AgCa2 [I4/mmm, #139] by BEEF-vdW → ρ0λ within the basal plane 13.95 10⁻¹⁶ Ω m², c-axis resistivity–mean free path product 15.05 10⁻¹⁶ Ω m²